Calculated properties

r²SCAN with HSE06 band edges predicts that a-Al₂O₃ with a crystalline PtTa metal gate, with 4.5 interfacial O atoms per nm² (remark: a learned potential made the glass; doubtful) has a hole injection barrier of 3.836 eV.
r²SCAN+U, with HSE06's ε∞ gives Na₆Cu₃Ti₂GeO₁₂ [P1̄] a static dielectric constant ε0 of 16.6.
r²SCAN+rVV10 predicts that Rb4BeAs2 [R-3m] has an As quadrupolar coupling magnitude of 30.2 MHz and a highest As NQR frequency of 15.1 MHz.
r²SCAN+rVV10 predicts that C₁₈H₃₄B₂FeN₂ [P1̄] has an average QTAIM atomic volume of N of 8.1 Å3, an average QTAIM atomic volume of H of 7.0 Å3, an average QTAIM atomic volume of Fe of 10.1 Å3, an average QTAIM atomic volume of B of 2.7 Å3 and an average QTAIM atomic volume of C of 9.8 Å3.
DFT (PBEsol) gives intermetallic La₂Pd [R3̄m] a V/N of 30.0 Å3/atom.
r²SCAN+rVV10 with HSE06 band edges predicts that a Sb-site vacancy (VSb) in gallium aluminum antimonide Ga₂AlSb₃ [I4̄m2] (site 2c at 0 0.5 0.25) (remark: further charges may be stable) has an ε(+/0) − Ev of 0.29 eV, an Ec − ε(+/0) of 0.89 eV, an ε(0/-) − Ev of 0.31 eV, an Ec − ε(0/-) of 0.87 eV, an ε(-/3-) − Ev of 0.92 eV and an Ec − ε(-/3-) of 0.26 eV.
r2SCAN meta-GGA gives Mg on CdZnTe2(110) an interface energy per unit area of -0.300 J m⁻².
HSE06 hybrid DFT gives BiZn2O2(PO4) [Pnma] a computed minimum direct energy gap of 4.67 eV, a computed Eg^SOC of 4.22 eV and a computed lowest direct energy gap with spin–orbit effects of 4.32 eV.
HSE06 hybrid DFT predicts that the (101̄1) face of KAsF₆ (potassium hexafluoroarsenate) [R3̄] (outermost layer half a layer of K, subsurface F, from the bulk band edges) has a surface EA of 1.29 eV.
DFT-LDA predicts that the (110) face of intermetallic MgScRhPt [F4̄3m] (8.9 Å film) (remark: doubtful: it includes the strain energy of another functional's geometry) has a γ_surf of 1.72 J m⁻².
HSE06 hybrid DFT gives intermetallic Nb₂Pt [I4/mcm] (-0.8% biaxial strain in the (001) plane) a softest optical mode frequency at q = 0 (negative if unstable) of 99.07 cm-1.
r2SCAN meta-GGA predicts that the titanium copper carbide Ti₄CuC₂ [Cmcm] has an ε1 at 633 nm of 3.0 and an imaginary permittivity ε″ at 633 nm of 14.
optB86b-vdW gives ThSi₂ (thorium disilicide) [P6/mmm] a ΔEf of -0.61 eV per atom. Experimentally, it has a formation enthalpy of -174.1 kJ/mol (hexagonal, 298 K).
HSE06 hybrid DFT gives the (0001) surface of Sc2O3 [R-3c] (ending in Sc over 3 O, from the bulk band edges) a surface EA of -0.48 eV.
r2SCAN meta-GGA gives Sc12Pd6Bi [Im-3] a scandium 3d occupation number per atom of 1.8, an occupied Sc 3d band center relative to the Fermi level of -1.57 eV, a palladium 4d occupation number per atom of 9.2, an occupied Pd 4d band center relative to the Fermi level of -3.88 eV, a bismuth 6s occupation number per atom of 1.7 and an occupied Bi 6s band center relative to the Fermi level of -11.86 eV.
r²SCAN+rVV10 predicts that the indium uranium sulfide InUS₄ [P2/m] has a V/N of 24.8 Å3/atom.